When o-MgB$_{12}$C$_{2}$ is calculated with r²SCAN, the static permittivity is 11.7.